formula  space group  theory  remark  enthalpy of formation [eV atom⁻¹]  experimental value
Fe$_{5}$O$_{9}$Tl$_{3}$  P-1  r2SCAN meta-GGA  -  -1.34  -
CsPRh  P6$_{3}$/mmc  r2SCAN+rVV10  -  -0.42  -
CsCu$_{3}$S$_{4}$Ti  Pma2  DFT (PBE)  -  -0.88  -
AsNbO$_{8}$Sr$_{4}$  C2/m  DFT (PBEsol)  doubtful: it includes the strain energy of another functional's geometry  -2.57  -
Lu$_{2}$Pt$_{2}$Y  P2$_{1}$/m  r2SCAN meta-GGA  -  -1.12  -
BLiO$_{4}$Si  Pc  r2SCAN meta-GGA  -  -2.72  -
K2AuP  Cmcm  r2SCAN meta-GGA  -  -0.60  -
Cd$_{4}$KP$_{3}$  R-3m  r2SCAN+rVV10  -  -0.29  -
AlAsSe3  Cmc21  r2SCAN+rVV10  -  -0.52  -
Cu$_{2}$HfTe$_{3}$  C2/m  r2SCAN meta-GGA  -  -0.56  -
Re$_{3}$S$_{6}$Se$_{2}$W  P3m1  PBE+D3(BJ)  -  -0.45  -
PtSmSn  Pnma  r2SCAN meta-GGA  -  -1.16  -
ZrO2  P21/m  DFT (PBE)  -  -3.40  ZrO2 (monoclinic, P21/c): formation enthalpy -1100.6 kJ/mol (298 K)
DySnZn  P6$_{3}$/mmc  r2SCAN meta-GGA  -  -0.68  -
As$_{2}$BaRb$_{2}$  P6$_{3}$/mmc  HSE06 hybrid DFT  -  -0.71  -
rhombohedral KDyO2  R-3m  HSE06 hybrid DFT  -  -2.83  -
Nb$_{4}$PtSb$_{2}$Si  I4/mcm  r2SCAN meta-GGA  -  -0.43  -
Cl$_{5}$CsHg$_{4}$  I4mm  r2SCAN+rVV10  -  -0.98  -
GeTi  P6$_{3}$/mmc  DFT (PBEsol)  -  -0.16  -
Bi$_{2}$In$_{2}$Tl  P-3m1  r2SCAN+rVV10  -  0.00  -
Cl$_{7}$Co$_{2}$Cr  Cmcm  DFT (PBE)  -  -0.81  -
GaNb$_{2}$Zn$_{5}$  I4/mmm  r2SCAN meta-GGA  -  -0.28  -
B$_{4}$Mn$_{3}$  Immm  DFT (PBE)  -  -0.40  formation enthalpy -236.4 kJ/mol (orthorhombic, 298 K)
AgO$_{4}$PRb  P2/c  r2SCAN meta-GGA  -  -1.78  -
Ni2ScO4  I41/a  r2SCAN meta-GGA  -  -2.05  -
VMo3O6  R-3  r2SCAN+U  -  -2.07  -
SnTe$_{3}$Tl$_{4}$  I4/mcm  r2SCAN+rVV10  -  -0.34  -
Se$_{3}$TeZn$_{4}$  P-43m  vdW-DF-cx  -  -0.53  -
lithium cobalt dioxide  R-3m  r2SCAN+U  -  -1.44  -
BrO$_{3}$RbSb$_{2}$  R3m  r2SCAN+rVV10  -  -1.57  -
AgK$_{3}$O$_{8}$W$_{2}$  C2/c  r2SCAN meta-GGA  -  -2.12  -
Ni3Ga7  Im-3m  r2SCAN meta-GGA  -  -0.31  -